First-principles data

r2SCAN+rVV10 run on Fm-3m Ag(110) on Fd-3m MgAl2O4(110) finished: shortest nearest-neighbour distance across the interface = 2.28 Å, interface dipole potential = 0.367 eV
r2SCAN+rVV10 run on cubic Si(100)/tetragonal BiOF(001) finished: shortest nearest-neighbour distance across the interface = 1.83 Å, interface dipole potential = 1.79 eV
r2SCAN+rVV10 run on AlB2-type YSi2(10-10)/cubic Li2AgSb(110) finished: shortest nearest-neighbour distance across the interface = 2.52 Å, interface dipole potential = 0.575 eV
r2SCAN+rVV10 run on cubic Pd3Sn(100)/tetragonal Cu2WS4(001) finished: shortest nearest-neighbour distance across the interface = 2.46 Å, interface dipole potential = 0.21 eV
r2SCAN+rVV10 run on tetragonal AlInAs2(001) [zincblende (100)]/tetragonal ZnSnP2(100), lattice match 3 finished: smallest atom-to-atom distance between the two slabs = 2.37 Å
r2SCAN+rVV10 run on Pm-3m Sr3SnO(100) on Pnma Cd2GeAs4(001) finished: shortest nearest-neighbour distance across the interface = 3.13 Å, interface dipole potential = -1.44 eV
r2SCAN+rVV10 run on orthorhombic VB(010)/cubic InSb(100) finished: shortest nearest-neighbour distance across the interface = 2.65 Å, interface dipole potential = 0.32 eV
r2SCAN+rVV10 run on C15 MgCu2(110)/rhombohedral RbSmO2(10-14) finished: shortest nearest-neighbour distance across the interface = 1.96 Å, interface dipole potential = 3.24 eV
r2SCAN+rVV10 run on cubic TaC(100)/rhombohedral Bi2Te3(0001) finished: shortest nearest-neighbour distance across the interface = 3.07 Å
r2SCAN+rVV10 run on fcc Al(100)/cubic BaS(100) finished: shortest nearest-neighbour distance across the interface = 2.46 Å, interface dipole potential = 1.97 eV
r2SCAN+rVV10 run on marcasite-type CuSe2(101)/zinc-blende AlSb(100) finished: shortest nearest-neighbour distance across the interface = 2.39 Å, interface dipole potential = -0.177 eV
r2SCAN+rVV10 run on cubic YB6(110)/tetragonal AgGaS2(101) finished: shortest nearest-neighbour distance across the interface = 1.86 Å, interface dipole potential = 0.560 eV
r2SCAN+rVV10 run on fcc Ag(110)/tetragonal ZnGeAs2(110) finished: shortest nearest-neighbour distance across the interface = 2.58 Å, interface dipole potential = -0.598 eV
r2SCAN+rVV10 run on pyrochlore Ca2Ta2O7(100)/SiO2(001) (P4_12_12) finished: shortest nearest-neighbour distance across the interface = 1.60 Å, interface dipole potential = -2.55 eV
r2SCAN+rVV10 run on CsCl-type PrHg(110)/β-Ag2MoO4(110) finished: shortest nearest-neighbour distance across the interface = 2.34 Å, interface dipole potential = -1.25 eV
r2SCAN+rVV10 run on rhombohedral Sb(0001)/cubic BaF2(111) finished: shortest nearest-neighbour distance across the interface = 3.45 Å, interface dipole potential = 0.262 eV
r2SCAN+rVV10 run on I4/mmm MoSi2(101) on C2/m Ga2O3(100) finished: shortest nearest-neighbour distance across the interface = 1.75 Å, interface dipole potential = 0.991 eV
r2SCAN+rVV10 run on tetragonal Ta2Si(101)/orthorhombic NiFe2O4(100) [spinel (110)] finished: shortest nearest-neighbour distance across the interface = 2.04 Å, interface dipole potential = -0.99 eV
r2SCAN+rVV10 run on P4/mmm CoPt(001) on Pnnm RuAs2(101) finished: shortest nearest-neighbour distance across the interface = 2.35 Å, interface dipole potential = -0.357 eV
r2SCAN+rVV10 run on hexagonal NbAu2(11-20)/zircon-type HfSiO4(101) finished: shortest nearest-neighbour distance across the interface = 2.12 Å, interface dipole potential = 1.67 eV
r2SCAN+rVV10 run on α-V3S(110)/tetragonal MgSiAs2(110) finished: shortest nearest-neighbour distance across the interface = 2.47 Å, interface dipole potential = -0.837 eV
r2SCAN+rVV10 run on hexagonal MgB2(10-11)/cubic PbS(100) finished: shortest nearest-neighbour distance across the interface = 1.94 Å
r2SCAN+rVV10 run on P4/mmm CoPt(100) on Cmcm NaAlF4(010) finished: shortest nearest-neighbour distance across the interface = 2.40 Å, interface dipole potential = 1.83 eV
r2SCAN+rVV10 run on P63/mmc CrSb(10-10) on I4/mcm KN3(112) finished: shortest nearest-neighbour distance across the interface = 2.09 Å, interface dipole potential = 2.50 eV